First-principles data

crystal & space group & case & functional & remark & result \\
\hline
Rh2O3(II)-type indium oxide & - & migration of the O vacancy, ion charge: -2, path: the easiest & r2SCAN on a learned potential's paths & - & migration barrier 0.83 eV \\
MgCoO3 & R-3 & (0001) surface, 4.5 Å film & HSE & - & net magnetic moment 0.20 μB/atom \\
LaNi2SbP & #129 & - & RPBE & +3.04 eV on another face & adsorption energy of C by RPBE 2.77 eV \\
BaTi2O5 & Pnma & Pm on Ba's site & HSE & further charges may be stable; 4f levels left out & transition level above valence band (+1/0) 4.08 eV; transition level below conduction band (+1/0) 0.45 eV \\